GW (G0W0@r2SCAN) predicts that HgIn4P4S in R3m, No. 160 has a computed least direct gap of 1.18 eV, a quasiparticle weight at valence top of 0.75, a quasiparticle weight at conduction bottom of 0.77, a computed band gap with spin-orbit coupling of 1.15 eV and a computed least direct gap with spin-orbit coupling of 1.15 eV.
r2SCAN with HSE06 band edges predicts that the F_O defect in scheelite-type CaWO4 (at the allowed chemical potentials that minimize its formation energy) (remark: further charges may be stable) has a formation energy with Fermi level at valence band top (charge +1) of -2.44 eV and a formation energy with Fermi level at valence band top (charge 0) of 1.70 eV.
r2SCAN+rVV10 gives amorphous Hf79Zr21 oxynitride with 7% N (remark: a learned potential made the glass; this method failed its lab check; its conductivities tend to be low) a Allen-Feldman thermal conductivity at 300 K of 0.868 W/(m K) and a thermal diffusivity at 300 K of 0.343 mm²/s.
DFT-HSE06 gives LaNbAl4 in F-43m, No. 216 a lowest optical phonon at the zone centre (negative if imaginary) of 89.03 cm⁻¹.
DFT-r2SCAN gives Y3FeCo6Ni2 in R-3m, No. 166 a mean Bader charge (Y) of 1.54 e, a mean Bader charge (Fe) of -0.41 e, a mean Bader charge (Co) of -0.54 e and a mean Bader charge (Ni) of -0.49 e.
r2SCAN+U predicts that K2MnF6 in Fm-3m, No. 225 has an elastic constant (C11) of 37.7 GPa, an elastic constant (C12) of 16.7 GPa and an elastic constant (C44) of 12.3 GPa.
DFT-PBEsol gives ThCr2Si2-type LaNi2As2 (remark: without LO-TO splitting) a highest zone-center phonon frequency of 247 cm⁻¹.
r2SCAN+rVV10 gives CdSn2I6 in C2/m, No. 12 (+0.5% [100] uniaxial strain) a volume of 39.4 Å³ per atom.
DFT-r2SCAN predicts that Sr3Au2In in P4/mmm, No. 123 has a field gradient Vzz (In) of -13.4 ×10²¹ V/m², a field gradient's asymmetry (In) of 0.00, a quadrupole coupling size (In) of 250 MHz and a highest NQR line (In) of 41.7 MHz.
DFT-HSE06 predicts that Sn3TeSe3 in P21/m has a density of states within about 0.4 eV of the Fermi level of 0.293 states/eV per atom.
DFT-PBEsol gives CoAuBi3 in P21/m, No. 11 a volume of 23.8 Å³ per atom.
DFT-r2SCAN gives ScPd9Al2 in P4/mmm, No. 123 a plasma frequency of 4.18 eV, a rms Fermi velocity of 3.90 ×10⁵ m/s, a resistivity times mean free path of 12.9 ×10⁻¹⁶ Ω m², a lowest plasma frequency of 3.36 eV, a highest plasma frequency of 4.54 eV and a resistivity times mean free path along best axis of 11.5 ×10⁻¹⁶ Ω m².